Calculated properties

With derived from HSE06 and from an estimate of the branch point (r2SCAN), we obtain for wurtzite-derived CdGeN₂ a shifted BPE referenced to the bottom of the conduction band of -0.022 eV.